Simulation summary

crystal  symmetry  functional  volume [Å³/atom]
V4CrGa4  I4/mmm, no. 139  r²SCAN  14.0